* α-MnAs: DFT-PBE volume of the conventional unit cell 63.80 Å³, number of formula units Z 2, volume per atom 15.95 Å³
* NiBiO$_{4}$ (I4$_{1}$md): CHGNet 0.3.0 (machine-learned potential) volume of the conventional unit cell (24 atoms) 296.9 Å³, volume per atom 12.37 Å³
* ScMnAl$_{4}$ (I4/mmm): DFT (r2SCAN) volume of the conventional unit cell 384.0 Å³, number of formula units Z 4
* CdZn$_{3}$Se$_{4}$ (P6$_{3}$mc): r2SCAN+rVV10 volume of the conventional unit cell 381.3 Å³, number of formula units Z 2
* ordered EuSe$_{0.5}$S$_{0.5}$ (R$\bar{3}$m): DFT-PBE volume of the conventional unit cell (hexagonal axes, 12 atoms) 320.6 Å³
* La3Ga2Al9 (Immm): DFT (r2SCAN) volume of the conventional unit cell (Z = 2) 587.4 Å³, volume per atom 20.98 Å³
* TaNbP$_{2}$ (P$\bar{6}$): r2SCAN+rVV10+SOC volume of the conventional unit cell 215.2 Å³, number of formula units Z 3, volume per atom 17.93 Å³
* Ca$_{2}$SnO$_{4}$ (Pbam): PET-OMat-S (machine-learned potential) volume of the conventional unit cell 188.8 Å³, number of atoms in the cell 14
* K2Na2HgAs2 (R-3m): DFT-PBEsol volume of the conventional unit cell (hexagonal axes) 689.8 Å³, number of atoms in the cell 21, volume per atom 32.85 Å³
* Mg3SSeTe (Imm2): PET-OMat-S (machine-learned potential) volume of the conventional unit cell (12 atoms) 334.3 Å³, volume per atom 27.86 Å³
* Ga$_{2}$SeS (P6$_{3}$mc): r2SCAN+D3(BJ) volume of the conventional unit cell 183.8 Å³, number of formula units Z 2, volume per atom 22.98 Å³
* Sn2Zn2Se3Te (P4/mmm): PET-OMAD-S (machine-learned potential) volume of the conventional unit cell (8 atoms) 187.6 Å³
* pseudowollastonite-type SrGeO$_{3}$ (C2/c): r2SCAN0 volume of the conventional unit cell 945.6 Å³, number of formula units Z 12
* Cs$_{2}$Ca$_{9}$S$_{9}$BrCl (P4/mmm): DFT (r2SCAN) volume of the conventional unit cell (44 atoms) 1195 Å³
* FrLuPo2 (R-3m): r2SCAN+rVV10 volume of the conventional unit cell (hexagonal axes) 491.3 Å³, number of formula units Z 3
* alpha-NbPd$_{3}$: PET-OMat-S (machine-learned potential) volume of the conventional unit cell (Z = 2) 125.3 Å³